Task: estimate the r2SCAN with HSE06 band edges result for an As vacancy (VAs) in TaRuAs (F-43m, #216) (growth conditions giving the lowest defect formation energy).
Answer: formation energy with Fermi level at valence band top (charge +1) 3.75 eV, formation energy with Fermi level at valence band top (charge 0) 4.49 eV, formation energy with Fermi level at valence band top (charge -1) 5.33 eV, formation energy with Fermi level at valence band top (charge -2) 6.38 eV and formation energy with Fermi level at valence band top (charge -3) 7.53 eV

Q: What does HSE06+D3(BJ) give for SbO (P-3m1, #164)?
A: The lowest optical phonon at the zone centre (negative if imaginary) is -234.1 cm⁻¹.

Q: What does r2SCAN+rVV10 with HSE06 band edges give for rhombohedral As(0001)/rhombohedral GaF3(0001) (remark: this method failed a lab check: a barrier's change between two metals on one substrate)?
A: The hole barrier is 7.61 eV.

Task: estimate the HSE06 with spin–orbit coupling result for hole carriers in L12 yttrium trialuminide.
Answer: highest power factor over relaxation time (300 K) 0.079 ×10¹⁰ W/(m K² s) and highest power factor over relaxation time (600 K) 0.039 ×10¹⁰ W/(m K² s)

Task: estimate the r2SCAN result for NiCu4 (R-3m).
Answer: colour CIELAB (L*) 85, colour CIELAB (a*) 0.00, colour CIELAB (b*) 6 and colour CIELAB (C*) 6

Q: What does HSE06 give for the (100) face of LuPS4 (lutetium thiophosphate) (P21/c, #14) (terminated by S over S and S, from the bulk band edges)?
A: The surface ionization energy is 7.09 eV.

Q: What does HSE06 with spin–orbit coupling give for Pt2Si (P-62m)?
A: The undoped conductivity over relaxation time (300 K) is 290 ×10¹⁸ per Ω m s, the undoped conductivity over relaxation time (600 K) is 290 ×10¹⁸ per Ω m s and the undoped conductivity over relaxation time (900 K) is 290 ×10¹⁸ per Ω m s.

Task: estimate the HSE06 result for a Ge-on-Hf substitution (GeHf) in glassy HfO (atomic ratio Hf:O = 33.3:66.7) (avg. over sites) (remark: this method missed its lab check; a learned potential made the glass).
Answer: vertical level above valence band (charge +1 to 0) 2.46 eV, vertical level below conduction band (charge +1 to 0) 3.14 eV, vertical level above valence band (charge -1 to 0) 1.58 eV, vertical level below conduction band (charge -1 to 0) 4.04 eV, vertical level above valence band (charge -1 to -2) 4.36 eV and vertical level below conduction band (charge -1 to -2) 1.25 eV

Task: estimate the r2SCAN result for Ca4GeP4 (P42/nmc, #137).
Answer: electronic permittivity 8.32, ionic permittivity 8.06, refractive index 2.88, birefringence 0.043, reflectance below the gap 0.235 and electronic polarisability 36.1 Å³ per formula unit

Task: estimate the AM05 result for BiNi8CuSn2 (P3m1, #156) (remark: doubtful: it includes the strain energy of another functional's geometry).
Answer: formation energy -0.05 eV per atom

Q: What does r2SCAN give for La2ScCrS6 (P21/c)?
A: The nearest neighbours (Cr–S) is 2.40 Å, the nearest neighbours (Sc–S) is 2.53 Å and the nearest neighbours (La–S) is 2.87 Å.

Task: estimate the PET-MAD-S 1.6 (machine-learned potential) result for FrCs4HBr4 (I4/m, #87) (+3% axial strain along [100] at fixed cross-section).
Answer: energy relative to the unstrained cell 2.724 meV/atom and uniaxial stress, positive in tension 0.571 GPa

Q: What does r2SCAN+rVV10 give for Au2Se (P4/nmm, #129)?
A: The wavelength (dip in reflectance) is 560 nm and the reflectance (dip in reflectance) is 34 %.

Task: estimate the r2SCAN result for Y3Pt12Al (P4/mmm, #123).
Answer: formation energy -0.96 eV per atom

Task: estimate the r2SCAN result for Hf2TiAuN (P4/mmm, #123).
Answer: bulk modulus 186 GPa

Task: estimate the r2SCAN+U result for MnCr2SbO8 (Cmmm, #65).
Answer: calculated band gap with spin-orbit coupling 0.00 eV

Task: estimate the r2SCAN+rVV10 result for Pb3O2(SO4) (dibasic lead sulfate) (Cmcm, #63).
Answer: electron density of states mass 0.91 m_e, effective density of conduction states at 300 K 2.2e+19 per cm³, distance to the next conduction band 0.21 eV, hole mass 7.3 m_e, hole density of states mass 12 m_e and effective density of valence states at 300 K 1e+21 per cm³

Task: estimate the r2SCAN result for Rb3ErF6 (Fm-3m, #225) (remark: 4f levels left out).
Answer: energy above hull 57 meV/atom and density 4.15 g/cm³

Task: estimate the r2SCAN result for AgCu2TeSe (P21/m).
Answer: volume 20.9 Å³ per atom

Q: What does HSE06 give for NdPaC2 (R-3m)?
A: The density is 9.46 g/cm³ and the energy above competing phases is 28 meV/atom.

Q: What does r2SCAN+rVV10 give for Sr2CuIn3 (Cm, #8)?
A: The volume is 27.0 Å³ per atom.

Task: estimate the PBE0 result for the N–H complex (N_{O}–H_{i}) in InGaZnO4 (IGZO) (P2/m, #10) (chemically ordered alloy) (remark: N_O–H_i(+5) may not be converged).
Answer: transition level above valence band (+5/0) 1.06 eV

Task: estimate the PET-OMat-S (machine-learned potential) result for TiV2MoO6 (R3, #146) (biaxial ε_∥ = +2.4%, (11-20) plane).
Answer: lowest optical phonon at the zone centre (negative if imaginary) 181.5 cm⁻¹

Q: What does PBEsol give for ordered K1.5Rb0.5LiBi (Pm, #6) (remark: doubtful)?
A: The hole mass (harmonic mean over directions) is 1.708 m_e.